Calculated properties

NiAs-type NbS (No. 194) by PET-OMAD-S (machine-learned potential) (remark: doubtful: it relaxed to a cell whose proportions differ from the given one's by over 8%) => unit cell volume 61.72 Å³, number of formula units Z 2
CuLiMgSiSTe3 (No. 1) by PET-OMAD-S+D3(BJ) (machine-learned potential) => unit cell volume 196.0 Å³, number of formula units Z 1, volume per atom 24.50 Å³